First-principles data

## BBe2FO3 (No. 167)
DFT (r2SCAN) results
remark: without LO-TO splitting
highest phonon wavenumber at q = 0 (without LO–TO splitting): 1314 1/cm

## N3Ti4 (No. 65)
PET-MAD-S 1.6 (machine-learned potential) results
remark: without LO-TO splitting
highest phonon wavenumber at q = 0 (without LO–TO splitting): 631 1/cm

## Li2TlAsI6 (R-3)
DFT (r2SCAN) results
remark: without LO-TO splitting
highest phonon wavenumber at q = 0 (without LO–TO splitting): 236 1/cm

## InAlPAs (R3m)
SevenNet-l3i5 (machine-learned potential) results
remark: without LO-TO splitting
highest phonon wavenumber at q = 0 (without LO–TO splitting): 410 1/cm

## Fe4MgTi (No. 216)
EAM (force field) results
remark: without LO-TO splitting
highest phonon wavenumber at q = 0 (without LO–TO splitting): 370 1/cm

## NaAgO (I4/mmm)
DFT (r2SCAN) results
remark: without LO-TO splitting
highest phonon wavenumber at q = 0 (without LO–TO splitting): 513 1/cm

## Hg6S4SeTe (P3m1)
Stillinger-Weber (force field) results
remark: without LO-TO splitting
highest phonon wavenumber at q = 0 (without LO–TO splitting): 341 1/cm

## Cl6Cs2KSm (No. 225)
r²SCAN+rVV10 results
remark: has imaginary modes; without LO-TO splitting
highest phonon wavenumber at q = 0 (without LO–TO splitting): 296 1/cm

## C5H12N2S (P21/c), at 1 GPa
r²SCAN+D3(BJ) results
remark: without LO-TO splitting
highest phonon wavenumber at q = 0 (without LO–TO splitting): 3354 1/cm

## NaKSe (Cmme)
MACE-MPA-0 (machine-learned potential) results
remark: without LO-TO splitting
highest phonon wavenumber at q = 0 (without LO–TO splitting): 201 1/cm

## Au3Mn2Ni3 (No. 47)
DFT (PBEsol) results
remark: without LO-TO splitting
highest phonon wavenumber at q = 0 (without LO–TO splitting): 237 1/cm

## Ti2V (P-3m1)
PET-OMAD-S (machine-learned potential) results
remark: without LO-TO splitting
highest phonon wavenumber at q = 0 (without LO–TO splitting): 180 1/cm